At the r²SCAN+U, Reuss's bound at 300 K level, NiMo2O7 [R-3] shows a bulk modulus at room temperature (Reuss average, r2SCAN+U) of 14 GPa.